PET-OMAD-S+D3(BJ) (machine-learned potential) run on monoclinic ZrSe2Br2 (space group No. 12) finished: unit cell volume = 493.2 Å³, number of formula units Z = 4
rev-vdW-DF2 run on trigonal ZrTiSnS6 (space group No. 156) finished: volume of the conventional unit cell = 193.1 Å³, number of formula units Z = 1, volume per atom = 21.45 Å³
r²SCAN run on orthorhombic CaGa2 (space group No. 74) finished: unit-cell volume (12 atoms) = 251.4 Å³
PET-MAD-S 1.6 (machine-learned potential) run on tetragonal In3Au4Zn (space group No. 123) finished: cell volume = 152.1 Å³, number of formula units Z = 1
PBEsol+D3(BJ) run on wurtzite AlAs (space group No. 186) finished: volume of the conventional unit cell (4 atoms) = 89.39 Å³
r2SCAN+U run on rhombohedral Mn3WO6 (space group No. 146) finished: conventional cell volume (hexagonal axes) = 345.6 Å³, number of formula units Z = 3
GGA-PBE run on rhombohedral Zn3InGaO6 (space group No. 160) finished: cell volume V (hexagonal axes, Z = 3) = 406.0 Å³
r²SCAN run on tetragonal La2Sc2O (space group No. 123) finished: cell volume V = 121.1 Å³, number of atoms in the cell = 5
PET-OMat-S (machine-learned potential) run on trigonal CaLaPd2As2 (space group No. 164) finished: cell volume V (6 atoms) = 133.7 Å³
GGA-PBEsol run on orthorhombic PbHfO3 (space group No. 62) finished: cell volume = 272.7 Å³, number of atoms in the cell = 20
r²SCAN run on orthorhombic MnCo2H3 (space group No. 47) finished: cell volume V (Z = 4) = 160.3 Å³
r²SCAN run on trigonal HfTa2W3 (space group No. 164) finished: conventional cell volume (Z = 1) = 103.3 Å³